DFT results

| Crystal | Symmetry | Functional | Result |
|---|---|---|---|
| C12H5Cl5 | #2 | r2SCAN+rVV10 | unit cell volume 607.6 Å³; number of atoms in the cell 44 |
| ordered Hf0.5Zr0.5O2 | #115 | BLYP | unit cell volume 71.49 Å³; number of atoms in the cell 6; volume per atom 11.92 Å³ |
| Mn4N | P-43m | DFT (LDA) | unit cell volume (5 atoms) 49.38 Å³ |
| CrW3C2N2 | #187 | DFT-PBEsol | unit cell volume (Z = 1) 77.38 Å³; volume per atom 9.672 Å³ |
| niobium(II) oxide (NbO) | #221 | PET-OMAD-S (machine-learned potential) | unit cell volume (Z = 3) 73.73 Å³ |
| Gd2Cu(SO4)2(TeO3)2 | #2 | r2SCAN+U | unit cell volume 286.4 Å³; number of atoms in the cell 21 |
| barium palladium tin silicide BaPdSnSi2 | #107 | rev-vdW-DF2 | unit cell volume (10 atoms) 230.5 Å³ |
| copper niobium nitride CuNbN2 | #166 | DFT (r2SCAN) | unit cell volume (hexagonal axes, 12 atoms) 148.6 Å³ |